Simulation summary

GGA-PBEsol gives LiBiSb2 in P-3m1 (wavelength: 350, thickness: 10) a lowest plasma energy Ep over electric-field directions of 9.43 eV, an ωp,mid/ωp,max (principal values) of 0.87, a width of the transparency window above the lowest plasmon of 0.07 eV, a spectral reflectance at 350 nm of 88 %, a Q_LSP (−ε′/ε″) at 350 nm of 5.72 and a lightness L* of 98.